Computed values

PET-MAD-S 1.6+D3(BJ) (machine-learned potential) predicts that P₂S₃ (diphosphorus trisulfide) (Pmn2₁) (remark: without LO-TO splitting) has a highest-frequency Γ mode without LO–TO splitting of 492 cm-1.
rVV10 gives GaIn₃Te₂SeS (Cm) ([001], [010] shear strain component = +4.5%) (remark: without LO-TO splitting) a highest-frequency Γ mode without LO–TO splitting of 260 cm-1.
r2SCAN+rVV10 gives SbSeO₃F (P2₁/m) (remark: has imaginary modes; without LO-TO splitting) a highest-frequency Γ mode without LO–TO splitting of 851 cm-1.
SevenNet-0 (machine-learned potential) gives GeSi₁₁C₂ (R3m) (remark: without LO-TO splitting) a highest-frequency Γ mode without LO–TO splitting of 674 cm-1.
GFN1-xTB (tight binding) predicts that AlGa₅P₄As₂ (P3m1) (uniaxial ε_[11-20] = +2%, ε_⊥ = 0) (remark: without LO-TO splitting) has a highest-frequency Γ mode without LO–TO splitting of 379 cm-1.
PBEsol gives SnGeO4 (P2/c) (remark: without LO-TO splitting) a highest-frequency Γ mode without LO–TO splitting of 756 cm-1.
r2SCAN predicts that MgCuP₄O₁₂ (C2/c) (remark: without LO-TO splitting) has a highest-frequency Γ mode without LO–TO splitting of 1330 cm-1.
LDA predicts that HgF (mercurous fluoride) (I4/mmm) (under 1.5 GPa pressure) (remark: without LO-TO splitting) has a highest-frequency Γ mode without LO–TO splitting of 341 cm-1.